DFT results

r2SCAN+rVV10 with HSE06 band edges gives the tetragonal BaHI(001)/fluorite-type RaF₂(110) interface a VBO (BaHI − RaF₂) of 1.61 eV and a CBO (BaHI − RaF₂) of -2.70 eV. r2SCAN+rVV10 with HSE06 band edges gives the cubic AlAs(110)/orthorhombic KNbO₃(010) interface a VBO (AlAs − KNbO₃) of 3.39 eV and a CBO (AlAs − KNbO₃) of 2.08 eV. r2SCAN+rVV10 with HSE06 band edges gives the rhombohedral MgPSe₃(0001)/hexagonal MoSe₂(0001) interface a VBO (MgPSe₃ − MoSe₂) of -1.36 eV and a CBO (MgPSe₃ − MoSe₂) of 0.245 eV. r2SCAN+rVV10 with HSE06 band edges gives the orthorhombic BaGeO₃(001)/cubic CaSe(100) interface a VBO (BaGeO₃ − CaSe) of -2.91 eV and a CBO (BaGeO₃ − CaSe) of -0.25 eV. r2SCAN+rVV10 with HSE06 band edges predicts that the tetragonal Pr₂O₂Te(102)/tetragonal Ga₂AsP(001) [zincblende (100)] interface, coincidence cell 2 (remark: 4f levels left out) has a VBO (Pr₂O₂Te − Ga₂AsP) of -0.192 eV and a CBO (Pr₂O₂Te − Ga₂AsP) of 0.295 eV. r2SCAN+rVV10 with HSE06 band edges predicts that Fm-3m SrTe(100) on P21/c Ba3As14(001) has a VBO (SrTe − Ba₃As₁₄) of 1.09 eV and a CBO (SrTe − Ba₃As₁₄) of 1.53 eV. r2SCAN+rVV10 with HSE06 band edges gives the tetragonal BaTiO₃(210)/cubic Li₃Sb(111) interface a VBO (BaTiO₃ − Li₃Sb) of -3.38 eV and a CBO (BaTiO₃ − Li₃Sb) of -1.12 eV. r2SCAN+rVV10 with HSE06 band edges predicts that the tetragonal CuInSe₂(110)/tetragonal ZnSnAs₂(110) interface (remark: not checked against measurements) has a VBO (CuInSe₂ − ZnSnAs₂) of -0.34 eV and a CBO (CuInSe₂ − ZnSnAs₂) of -0.24 eV. r2SCAN+rVV10 with HSE06 band edges predicts that the orthorhombic YF₃(010)/tetragonal Ca₄Sb₂O(001) interface has a VBO (YF₃ − Ca₄Sb₂O) of -6.74 eV and a CBO (YF₃ − Ca₄Sb₂O) of 2.21 eV. r2SCAN+rVV10 with HSE06 band edges gives the tetragonal SnO₂(110)/cubic RbCl(100) interface a VBO (SnO₂ − RbCl) of 0.28 eV and a CBO (SnO₂ − RbCl) of -3.16 eV. r2SCAN+rVV10 with HSE06 band edges gives the cubic ZrOS(110)/cubic CsHgF₃(110) interface a VBO (ZrOS − CsHgF₃) of 1.10 eV and a CBO (ZrOS − CsHgF₃) of 2.25 eV. r2SCAN+rVV10 with HSE06 band edges gives the rhombohedral Sb₂Te₃(0001)/orthorhombic Ag₅SbS₄(010) interface, coincidence cell 2 a VBO (Sb₂Te₃ − Ag₅SbS₄) of 1.14 eV and a CBO (Sb₂Te₃ − Ag₅SbS₄) of -0.131 eV. r2SCAN+rVV10 with HSE06 band edges predicts that F-43m CdTe(100) on Fm-3m GeTe(100) has a VBO (CdTe − GeTe) of -0.667 eV and a CBO (CdTe − GeTe) of 0.342 eV. r2SCAN+rVV10 with HSE06 band edges predicts that the monoclinic ZnAs₂(100)/tetragonal BaWO₄(001) interface has a VBO (ZnAs₂ − BaWO₄) of 4.54 eV and a CBO (ZnAs₂ − BaWO₄) of -0.80 eV. r2SCAN+rVV10 with HSE06 band edges gives C2/c Y2MoO6(100) on P21/m ZrS3(001) a VBO (Y₂MoO₆ − ZrS₃) of 0.07 eV and a CBO (Y₂MoO₆ − ZrS₃) of 1.44 eV. r2SCAN+rVV10 with HSE06 band edges predicts that the cubic BaTe(100)/trigonal GeO₂(10-11) interface has a VBO (BaTe − GeO₂) of 3.53 eV and a CBO (BaTe − GeO₂) of 0.14 eV. r2SCAN+rVV10 with HSE06 band edges predicts that the tetragonal Sr₃Ti₂O₇(001)/orthorhombic InSbS₃(001) interface has a VBO (Sr₃Ti₂O₇ − InSbS₃) of 1.24 eV and a CBO (Sr₃Ti₂O₇ − InSbS₃) of 2.54 eV. r2SCAN+rVV10 with HSE06 band edges predicts that P-43m Cu3VS4(100) on P42/nmc ZrO2(001) has a VBO (Cu₃VS₄ − ZrO₂) of 3.09 eV and a CBO (Cu₃VS₄ − ZrO₂) of -0.599 eV. r2SCAN+rVV10 with HSE06 band edges gives the monoclinic HfO₂(10-1)/rhombohedral RbSmSe₂(10-11) interface (remark: 4f levels left out) a VBO (HfO₂ − RbSmSe₂) of -1.78 eV and a CBO (HfO₂ − RbSmSe₂) of 1.37 eV. r2SCAN+rVV10 with HSE06 band edges predicts that the rhombohedral CaPtF₆(11-20)/cubic CsF(100) interface has a VBO (CaPtF₆ − CsF) of -1.51 eV and a CBO (CaPtF₆ − CsF) of -4.21 eV. r2SCAN+rVV10 with HSE06 band edges gives the cubic ScN(100)/tetragonal AlInP₂(112) [zincblende (110)] interface a VBO (ScN − AlInP₂) of -0.16 eV and a CBO (ScN − AlInP₂) of -1.43 eV. r2SCAN+rVV10 with HSE06 band edges gives the wurtz-stannite Cu₂CdSiS₄(110)/trigonal Pd₃P₂S₈(0001) interface a VBO (Cu₂CdSiS₄ − Pd₃P₂S₈) of 1.41 eV and a CBO (Cu₂CdSiS₄ − Pd₃P₂S₈) of 1.25 eV. r2SCAN+rVV10 with HSE06 band edges gives the cubic SrSe(100)/cubic RbCaF₃(100) interface a VBO (SrSe − RbCaF₃) of 4.51 eV and a CBO (SrSe − RbCaF₃) of -1.27 eV. r2SCAN+rVV10 with HSE06 band edges predicts that Fm-3m Mg2Si(111) on Fm-3m SrCl2(111) has a VBO (Mg₂Si − SrCl₂) of 5.59 eV and a CBO (Mg₂Si − SrCl₂) of -0.52 eV.